DFT results

[DFT-r2SCAN] Be3HgO4 [I-42m]: cell volume = 143.6 Å³, number of formula units Z = 2
[BEEF-vdW] monoclinic HfTe₃ [P2₁/m]: volume of the conventional unit cell (Z = 2) = 243.6 Å³
[RPBE] ReO3 [P6322]: cell volume = 96.12 Å³, number of formula units Z = 2
[DFT-PBEsol] orthorhombic ScGaO₃ [Pnma]: volume of the conventional unit cell (20 atoms) = 199.9 Å³, volume per atom = 9.994 Å³
[HSEsol] GaAl2TeBr5 [Pm]: conventional cell volume (18 atoms) = 617.8 Å³
[PW91] rhombohedral LiNbCl₆ [R3̄]: cell volume (hexagonal axes, 24 atoms) = 621.4 Å³
[N12] LaIrSn3 [I4mm]: volume of the unit cell = 244.3 Å³, number of atoms in the cell = 10
[MACE-MPA-0 (machine-learned potential)] orthorhombic CdZnSnO₄ [Imma]: unit-cell volume (Z = 4) = 373.0 Å³
[DFT-r2SCAN] trigonal Hf₃C₂N [P3̄m1]: volume of the unit cell = 73.26 Å³, number of atoms in the cell = 6, volume per atom = 12.21 Å³
[r²SCAN+rVV10] triclinic Li₂CaRuCl₈ [P1̄]: volume of the conventional unit cell (12 atoms) = 278.2 Å³
[DFT-r2SCAN] TlSc3O6 [Ia-3]: cell volume (80 atoms) = 1014 Å³
[GFN1-xTB (tight binding)] monoclinic ordered Si₀.₅Ge₀.₅ [Cm]: volume of the unit cell = 555.8 Å³, number of atoms in the cell = 24